Calculated properties

We ran DFT-PBEsol on AuAgY$_{2}$ (space group No. 225) and found that its average linear thermal expansion coefficient at room temperature is 13.53 10⁻⁶/K, its mode-averaged Grüneisen parameter at room temperature is 1.913, its C$_{p}$ at room temperature is 102.04 J/(mol K) and its 298.15 K entropy is 195.88 J/(mol K).

We ran PBEsol+DMFT on a (111)-oriented slab of Al$_{3}$Ti (about 11 Å thick, with iridium in place of the outermost aluminum) and found that its electronic specific heat coefficient is 7.828 mJ/(mol K²).

When corundum-type V$_{2}$O$_{3}$ is calculated with PBEsol+DMFT, the electronic specific heat coefficient is 76.95 mJ/(mol K²).

When La3Ni4Ga7 (space group C2/m) is calculated with DFT (r2SCAN), the energy above the convex hull is 89 meV atom⁻¹, the atomization energy per atom is 4.15 eV/atom, the DOS(E$_{F}$) is 0.55 per eV per atom, the bare electronic specific heat coefficient γ is 18.3 mJ/(mol K²) and the density is 7.44 g/cm³.

When 3R-NbS2 (space group R3m) is calculated with r2SCAN+rVV10, the Cp at room temperature is 66.9 J/(mol K), the specific heat capacity at room temperature is 0.426 J g⁻¹ K⁻¹ and the electronic heat capacity is 0.9 J/(mol K).

We ran DFT (r2SCAN) on HfCoSn (space group P-62m) and found that its energy above the convex hull is 13 meV atom⁻¹, its atomization energy per atom is 5.16 eV/atom, its DOS(E$_{F}$) is 0.21 per eV per atom, its bare electronic specific heat coefficient γ is 1.47 mJ/(mol K²), its density is 11.44 g/cm³ and its ΔE$_{f}$ with SOC is -0.379 eV/atom.

When Al2SbP (space group P-4m2) is calculated with r2SCAN+rVV10, the S$_{vib}$(50 K) is 10.4 J/(mol K), the S$_{vib}$(100 K) is 32.0 J/(mol K), the S$_{vib}$(200 K) is 73.6 J/(mol K), the S$_{vib}$(298 K) is 106.0 J/(mol K), the S$_{vib}$(600 K) is 170.4 J/(mol K) and the S$_{vib}$(1000 K) is 220.4 J/(mol K).

When Ni$_{5}$CoPt$_{4}$ (space group No. 123) is calculated with PBEsol+DMFT, the electronic specific heat coefficient is 115.1 mJ/(mol K²).

We ran PBEsol+DMFT on Ti$_{6}$CuCo$_{5}$ (space group No. 65) and found that its electronic specific heat coefficient is 50.22 mJ/(mol K²).

We ran DFT (r2SCAN) on Sc$_{3}$Sb$_{2}$O$_{2}$ (space group No. 12) and found that its energy above the convex hull is 98 meV atom⁻¹, its atomization energy per atom is 5.54 eV/atom, its DOS(E$_{F}$) is 0.15 per eV per atom, its bare electronic specific heat coefficient γ is 2.38 mJ/(mol K²), its density is 5.00 g/cm³ and its ΔE$_{f}$ with SOC is -2.272 eV/atom.

We ran DFT (r2SCAN) on AgRh$_{5}$Y$_{2}$B$_{2}$ (space group No. 127) and found that its energy above the convex hull is 74 meV atom⁻¹, its atomization energy per atom is 5.74 eV/atom, its DOS(E$_{F}$) is 0.44 per eV per atom, its bare electronic specific heat coefficient γ is 10.3 mJ/(mol K²) and its density is 9.34 g/cm³.

When NiTl$_{3}$Cl$_{6}$ (space group No. 14) is calculated with r2SCAN+U+rVV10, the energy above the convex hull is 67 meV atom⁻¹, the DOS(E$_{F}$) is 0.13 per eV per atom, the bare electronic specific heat coefficient γ is 3.1 mJ/(mol K²), the density is 5.65 g/cm³ and the ΔE$_{f}$ with SOC is -0.971 eV/atom.

We ran PBEsol+DMFT on BiInMnHf$_{6}$ (space group No. 174) and found that its electronic specific heat coefficient is 22.716 mJ/(mol K²).

When AgPtO2 (space group P2/m) is calculated with DFT (r2SCAN), the isochoric heat capacity C$_{V}$ at T = 50 K is 24.8 J/(mol K), the isochoric heat capacity C$_{V}$ at T = 100 K is 41.6 J/(mol K), the isochoric heat capacity C$_{V}$ at T = 200 K is 64.4 J/(mol K), the isochoric heat capacity C$_{V}$ at T = 298 K is 78.4 J/(mol K), the isochoric heat capacity C$_{V}$ at T = 600 K is 93.2 J/(mol K) and the isochoric heat capacity C$_{V}$ at T = 1000 K is 97.2 J/(mol K).

When Ti3PtO (space group Cmcm) is calculated with DFT (r2SCAN), the energy above the convex hull is 25 meV atom⁻¹, the atomization energy per atom is 6.12 eV/atom, the DOS(E$_{F}$) is 0.70 per eV per atom, the bare electronic specific heat coefficient γ is 8.25 mJ/(mol K²), the density is 8.62 g/cm³ and the ΔE$_{f}$ with SOC is -1.611 eV/atom.

When MgBePb2As4 (space group I-4) is calculated with DFT-PBEsol, the lowest ω$_{opt}$(Γ) (< 0 if imaginary) is 46.46 cm^-1, the average linear thermal expansion coefficient at room temperature is 4.406 10⁻⁶/K, the mode-averaged Grüneisen parameter at room temperature is 0.470, the C$_{p}$ at room temperature is 183.12 J/(mol K) and the 298.15 K entropy is 290.56 J/(mol K).

When Al$_{2}$FeTi (space group No. 123) is calculated with DFT (r2SCAN), the energy above the convex hull is 68 meV atom⁻¹, the atomization energy per atom is 4.45 eV/atom, the DOS(E$_{F}$) is 0.67 per eV per atom, the bare electronic specific heat coefficient γ is 6.32 mJ/(mol K²) and the density is 4.54 g/cm³.

We ran PBEsol+DMFT on ZrWCoSi2 (space group I-4m2) (+3% biaxial strain in the (110) plane, other dimensions held) and found that its electronic specific heat coefficient is 28.565 mJ/(mol K²).

When Ru$_{2}$ThSi$_{2}$ (space group No. 139) is calculated with DFT (r2SCAN), the isochoric heat capacity C$_{V}$ at T = 50 K is 28.0 J/(mol K), the isochoric heat capacity C$_{V}$ at T = 100 K is 61.5 J/(mol K), the isochoric heat capacity C$_{V}$ at T = 200 K is 97.5 J/(mol K), the isochoric heat capacity C$_{V}$ at T = 298 K is 110.5 J/(mol K), the isochoric heat capacity C$_{V}$ at T = 600 K is 121.0 J/(mol K) and the isochoric heat capacity C$_{V}$ at T = 1000 K is 123.5 J/(mol K).

We ran PBEsol+DMFT on Ru$_{2}$O$_{5}$ (space group No. 12) and found that its electronic specific heat coefficient is 5.460 mJ/(mol K²).

When Be$_{3}$MgSe$_{4}$ (space group No. 215) is calculated with PET-OMAD-S (machine-learned potential), the average linear thermal expansion coefficient at room temperature is 6.742 10⁻⁶/K, the mode-averaged Grüneisen parameter at room temperature is 0.744, the C$_{p}$ at room temperature is 167.84 J/(mol K) and the 298.15 K entropy is 198.88 J/(mol K).

We ran DFT (r2SCAN) on InPdBa (space group No. 12) and found that its energy above the convex hull is 0.0 meV atom⁻¹, its atomization energy per atom is 3.53 eV/atom, its DOS(E$_{F}$) is 0.56 per eV per atom, its bare electronic specific heat coefficient γ is 3.93 mJ/(mol K²) and its density is 6.74 g/cm³.

When HfPt6Cu5 (space group Cmmm) is calculated with DFT (r2SCAN), the energy above the convex hull is 32 meV atom⁻¹, the atomization energy per atom is 5.46 eV/atom, the DOS(E$_{F}$) is 0.35 per eV per atom, the bare electronic specific heat coefficient γ is 10.0 mJ/(mol K²), the density is 16.31 g/cm³ and the ΔE$_{f}$ with SOC is -0.446 eV/atom.

We ran DFT (r2SCAN) on BaO2 (space group C2/c) and found that its S$_{vib}$(50 K) is 9.6 J/(mol K), its S$_{vib}$(100 K) is 30.9 J/(mol K), its S$_{vib}$(200 K) is 66.3 J/(mol K), its S$_{vib}$(298 K) is 90.9 J/(mol K), its S$_{vib}$(600 K) is 138.6 J/(mol K) and its S$_{vib}$(1000 K) is 175.5 J/(mol K). In the lab, BaO2 (I4/mmm) shows a standard entropy of 22.62 cal/(mol K) (298 K).